DFT results

- TeO2 [P2_12_12_1]: r2SCAN+rVV10 unit cell volume 174.4 Å³, number of atoms in the cell 12, volume per atom 14.53 Å³